{"formula": "C12H24Cl2CuMn2N4O8", "sg": "P-1, triclinic", "xc": "r2SCAN+rVV10", "unit cell volume (Z = 1) [Å³]": 504.0}
{"formula": "Au4 Nb1", "sg": "I4/m, tetragonal", "xc": "DFT-PBEsol", "unit cell volume (10 atoms) [Å³]": 169.5}
{"formula": "Na2La2Ti3O10", "sg": "I4/mmm", "xc": "PET-OMat-S (machine-learned potential)", "volume of the unit cell [Å³]": 432.3, "number of atoms in the cell": 34}
{"formula": "full-Heusler Li2NaSb", "sg": "Fm-3m, cubic", "xc": "DFT (LDA)", "volume of the conventional unit cell (16 atoms) [Å³]": 294.0}